Computed values

r²SCAN gives Mg5PtAu4 (P4/mmm) a plasma frequency ωp of 7.85 eV, a Fermi velocity vF (rms) of 12.1 ×10⁵ m/s, an electrical resistivity times electron MFP of 10.0 ×10⁻¹⁶ Ω m², a lowest Drude plasma frequency of 7.48 eV, a largest principal value of ωp of 8.02 eV and a ρλ along the most favorable axis of 9.44 ×10⁻¹⁶ Ω m².
r²SCAN predicts that Au3 Pd6 Zn1 (#11) has a plasma frequency ωp of 4.43 eV, a Fermi velocity vF (rms) of 4.18 ×10⁵ m/s, an electrical resistivity times electron MFP of 12.6 ×10⁻¹⁶ Ω m², a lowest Drude plasma frequency of 3.80 eV, a largest principal value of ωp of 4.79 eV and a ρλ along the most favorable axis of 10.2 ×10⁻¹⁶ Ω m².
r²SCAN+rVV10 gives Sb1 Sn2 Te1 (#166) a plasma frequency ωp of 6.71 eV, a Fermi velocity vF (rms) of 9.17 ×10⁵ m/s, an electrical resistivity times electron MFP of 10.9 ×10⁻¹⁶ Ω m², a lowest Drude plasma frequency of 6.31 eV, a largest principal value of ωp of 6.90 eV and a ρλ along the most favorable axis of 10.4 ×10⁻¹⁶ Ω m².
r²SCAN predicts that As2 Ni3 (#72) has a plasma frequency ωp of 4.03 eV, a Fermi velocity vF (rms) of 4.19 ×10⁵ m/s, an electrical resistivity times electron MFP of 14.2 ×10⁻¹⁶ Ω m², a lowest Drude plasma frequency of 3.79 eV, a largest principal value of ωp of 4.45 eV and a ρλ along the most favorable axis of 12.0 ×10⁻¹⁶ Ω m².